Formula & Space group & Method & Result \\
\hline
MnPt2Au & P4/mmm & DFT-r2SCAN & G 69 GPa; elastic modulus (E) 184 GPa \\
Co2Te3O8 & C2/c & r2SCAN+U & calculated VBM–CBM gap 3.23 eV \\